First-principles data

Crystal & Symmetry & Method & Calculated direct band gap [eV] \\
\hline
NbTaLi2O6 & C2/m & r²SCAN0 & 6.270 \\